Simulation summary

ZnPdF6(01-12)/YScO3(110) heterojunction by r2SCAN+rVV10 with HSE06 band edges → band offset VBM(ZnPdF6) − VBM(YScO3) -2.15 eV, band offset CBM(ZnPdF6) − CBM(YScO3) -4.55 eV
P42/mnm MgTa2O6(100) on Fm-3m CaO(100) by r2SCAN+rVV10 with HSE06 band edges → band offset VBM(MgTa2O6) − VBM(CaO) -1.37 eV, band offset CBM(MgTa2O6) − CBM(CaO) -2.24 eV
Ia-3 In2O3(110) on I-43d Bi4Ge3O12(110) by r2SCAN+rVV10 with HSE06 band edges → band offset VBM(In2O3) − VBM(Bi4Ge3O12) -0.782 eV, band offset CBM(In2O3) − CBM(Bi4Ge3O12) -2.76 eV
Ga2AsP(100) [zincblende (110)]/PbSe(100) heterojunction, lattice match 3 by r2SCAN+rVV10 with HSE06 band edges → band offset VBM(Ga2AsP) − VBM(PbSe) -0.245 eV, band offset CBM(Ga2AsP) − CBM(PbSe) 1.20 eV
F-43m CuBr(110) on P42/mnm SnO2(100) by r2SCAN+rVV10 with HSE06 band edges → band offset VBM(CuBr) − VBM(SnO2) 2.32 eV, band offset CBM(CuBr) − CBM(SnO2) 1.66 eV
tetragonal PbTiO3(100)/RbHgF3(100) heterojunction by r2SCAN+rVV10 with HSE06 band edges → band offset VBM(PbTiO3) − VBM(RbHgF3) 0.698 eV, band offset CBM(PbTiO3) − CBM(RbHgF3) 1.33 eV
cubic CuI(110)/AlInAs2(100) [zincblende (110)] heterojunction, lattice match 3 by r2SCAN+rVV10 with dielectric-dependent hybrid r2SCAN band edges (remark: this method missed its lab check) → band offset VBM(CuI) − VBM(AlInAs2) 0.24 eV, band offset CBM(CuI) − CBM(AlInAs2) 1.59 eV
Sb2S3(100)/LaTaO4(001) heterojunction by r2SCAN+rVV10 with HSE06 band edges → band offset VBM(Sb2S3) − VBM(LaTaO4) 2.18 eV, band offset CBM(Sb2S3) − CBM(LaTaO4) -1.03 eV